Within r2SCAN meta-GGA, Ni₃Hf₄P₈ (space group P4̄m2, no. 115) is found to have a reflectivity at 450 nm of 48 %, a reflectivity at 550 nm of 51 %, a reflectivity at 633 nm of 55 % and a reflectivity at 650 nm of 56 %.
Within r2SCAN meta-GGA, Hf4IrAs (space group P4/mcc) is found to have a reflectivity at 450 nm of 47 %, a reflectivity at 550 nm of 46 %, a reflectivity at 633 nm of 54 % and a reflectivity at 650 nm of 54 %.
In₂NiSr₂ (space group C2/m, no. 12) was studied in r2SCAN meta-GGA, where its reflectivity at 450 nm equals 51 %, its reflectivity at 550 nm equals 55 %, its reflectivity at 633 nm equals 59 % and its reflectivity at 650 nm equals 60 %.
Within r2SCAN meta-GGA, PbMo6Se8 (space group R-3) is found to have a reflectivity at 450 nm of 43 %, a reflectivity at 550 nm of 41 %, a reflectivity at 633 nm of 41 % and a reflectivity at 650 nm of 41 %.
RuScLaGe₂ (space group I4̄m2, no. 119) was studied in r2SCAN meta-GGA, where its reflectivity at 450 nm equals 45 %, its reflectivity at 550 nm equals 51 %, its reflectivity at 633 nm equals 50 % and its reflectivity at 650 nm equals 51 %.
BiPt₉Hf₂ (space group P4/mmm, no. 123) was studied in r2SCAN meta-GGA, where its reflectivity at 450 nm equals 58 %, its reflectivity at 550 nm equals 57 %, its reflectivity at 633 nm equals 58 % and its reflectivity at 650 nm equals 57 %.
ZrCaAs₂ (space group R3̄m, no. 166) was studied in r2SCAN meta-GGA, where its reflectivity at 450 nm equals 27 %, its reflectivity at 550 nm equals 38 %, its reflectivity at 633 nm equals 48 % and its reflectivity at 650 nm equals 47 %.
Within r2SCAN meta-GGA, Rh₂SiSb (space group Pmc2₁, no. 26) is found to have a reflectivity at 450 nm of 49 %, a reflectivity at 550 nm of 51 %, a reflectivity at 633 nm of 48 % and a reflectivity at 650 nm of 48 %.
Ga₂Zn₁₅Mg₂ (space group R3̄m, no. 166) was studied in r2SCAN meta-GGA, where its reflectivity at 450 nm equals 81 %, its reflectivity at 550 nm equals 80 %, its reflectivity at 633 nm equals 78 % and its reflectivity at 650 nm equals 78 %.
Sc2AuAs (space group Cmcm) was studied in r2SCAN meta-GGA, where its reflectivity at 450 nm equals 44 %, its reflectivity at 550 nm equals 45 %, its reflectivity at 633 nm equals 44 % and its reflectivity at 650 nm equals 43 %.
Within r2SCAN meta-GGA, RhRuYbGe₂ (space group I4̄m2, no. 119) is found to have a reflectivity at 450 nm of 45 %, a reflectivity at 550 nm of 47 %, a reflectivity at 633 nm of 49 % and a reflectivity at 650 nm of 49 %.
Within r2SCAN meta-GGA, Ni₇Ti (space group Fm3̄m, no. 225) is found to have a reflectivity at 450 nm of 62 %, a reflectivity at 550 nm of 63 %, a reflectivity at 633 nm of 65 % and a reflectivity at 650 nm of 65 %.
Within r2SCAN meta-GGA, GaAgY (space group C2/m, no. 12) is found to have a reflectivity at 450 nm of 41 %, a reflectivity at 550 nm of 48 %, a reflectivity at 633 nm of 53 % and a reflectivity at 650 nm of 55 %.
ZnPd₄Ca₅ (space group P4/mmm, no. 123) was studied in r2SCAN meta-GGA, where its reflectivity at 450 nm equals 53 %, its reflectivity at 550 nm equals 65 %, its reflectivity at 633 nm equals 75 % and its reflectivity at 650 nm equals 76 %.
Within r2SCAN meta-GGA, Ta6Mo5Si (space group Immm) is found to have a reflectivity at 450 nm of 54 %, a reflectivity at 550 nm of 56 %, a reflectivity at 633 nm of 59 % and a reflectivity at 650 nm of 60 %.
Within r2SCAN meta-GGA, CuRh₂Zr₃ (space group Cmmm, no. 65) is found to have a reflectivity at 450 nm of 33 %, a reflectivity at 550 nm of 49 %, a reflectivity at 633 nm of 63 % and a reflectivity at 650 nm of 65 %.
Within r2SCAN meta-GGA, Ca3Pt2Zn4 (space group C2/m) is found to have a reflectivity at 450 nm of 53 %, a reflectivity at 550 nm of 60 %, a reflectivity at 633 nm of 59 % and a reflectivity at 650 nm of 60 %.
Ga₃La₄ (space group R3̄m, no. 166) was studied in r2SCAN meta-GGA, where its reflectivity at 450 nm equals 60 %, its reflectivity at 550 nm equals 56 %, its reflectivity at 633 nm equals 57 % and its reflectivity at 650 nm equals 58 %.
MgZrP2 (space group R-3m) was studied in r2SCAN meta-GGA, where its reflectivity at 450 nm equals 28 %, its reflectivity at 550 nm equals 40 %, its reflectivity at 633 nm equals 53 % and its reflectivity at 650 nm equals 54 %.
Within r2SCAN meta-GGA, Mg4Sn5 (space group I4/mmm) is found to have a reflectivity at 450 nm of 82 %, a reflectivity at 550 nm of 84 %, a reflectivity at 633 nm of 86 % and a reflectivity at 650 nm of 86 %.
Within r2SCAN meta-GGA, ZnIrCoFe (space group F4̄3m, no. 216) is found to have a reflectivity at 450 nm of 58 %, a reflectivity at 550 nm of 67 %, a reflectivity at 633 nm of 60 % and a reflectivity at 650 nm of 60 %.
Within r2SCAN meta-GGA, Y₈P₃NS₃ (space group R3̄m, no. 166) is found to have a reflectivity at 450 nm of 25 %, a reflectivity at 550 nm of 16 %, a reflectivity at 633 nm of 26 % and a reflectivity at 650 nm of 31 %.
Within r2SCAN meta-GGA, AgMg₃La₂ (space group Pmm2, no. 25) is found to have a reflectivity at 450 nm of 57 %, a reflectivity at 550 nm of 69 %, a reflectivity at 633 nm of 68 % and a reflectivity at 650 nm of 67 %.
Within r2SCAN meta-GGA, Cu₂TiZrGe₄ (space group P4mm, no. 99) is found to have a reflectivity at 450 nm of 51 %, a reflectivity at 550 nm of 56 %, a reflectivity at 633 nm of 54 % and a reflectivity at 650 nm of 54 %.
Within r2SCAN meta-GGA, La2Pt4Zn3Sn (space group P-4m2) is found to have a reflectivity at 450 nm of 47 %, a reflectivity at 550 nm of 51 %, a reflectivity at 633 nm of 54 % and a reflectivity at 650 nm of 55 %.
Al₆Pd₅Rh (space group Cmmm, no. 65) was studied in r2SCAN meta-GGA, where its reflectivity at 450 nm equals 22 %, its reflectivity at 550 nm equals 45 %, its reflectivity at 633 nm equals 77 % and its reflectivity at 650 nm equals 81 %.
Al₃Cu₂IrSc₃ (space group P6̄2m, no. 189) was studied in r2SCAN meta-GGA, where its reflectivity at 450 nm equals 43 %, its reflectivity at 550 nm equals 51 %, its reflectivity at 633 nm equals 52 % and its reflectivity at 650 nm equals 50 %.
Within r2SCAN meta-GGA, ZnFe₂W (space group Fm3̄m, no. 225) is found to have a reflectivity at 450 nm of 52 %, a reflectivity at 550 nm of 54 %, a reflectivity at 633 nm of 56 % and a reflectivity at 650 nm of 56 %.
Within r2SCAN meta-GGA, Sc₆Sb₃TeSe₂ (space group C2/m, no. 12) is found to have a reflectivity at 450 nm of 37 %, a reflectivity at 550 nm of 34 %, a reflectivity at 633 nm of 34 % and a reflectivity at 650 nm of 34 %.
Ir₂Eu₂GeC (space group Immm, no. 71) was studied in r2SCAN meta-GGA, where its reflectivity at 450 nm equals 33 %, its reflectivity at 550 nm equals 41 %, its reflectivity at 633 nm equals 46 % and its reflectivity at 650 nm equals 47 %.
HfVB4 (space group P6/mmm) was studied in r2SCAN meta-GGA, where its reflectivity at 450 nm equals 46 %, its reflectivity at 550 nm equals 47 %, its reflectivity at 633 nm equals 55 % and its reflectivity at 650 nm equals 57 %.
Within r2SCAN meta-GGA, Mo3Rh5 (space group Cmmm) is found to have a reflectivity at 450 nm of 69 %, a reflectivity at 550 nm of 69 %, a reflectivity at 633 nm of 71 % and a reflectivity at 650 nm of 71 %.